compound, space group, case, functional, total energy with respect to the R-3m configuration with 40% unlike-atom pairs [meV atom⁻¹]
GeBi2Te4, R3m, R3m order with 20% unlike pairs, rev-vdW-DF2, 12.02